DFT results

## NaCoF6 (#148)
LDA+U results
remark: another spin order may be lower
total magnetic moment: 2.0 μB per formula unit

## ZrBrCl (#62)
PBE results
magnetic moment per formula unit: 0.00 μB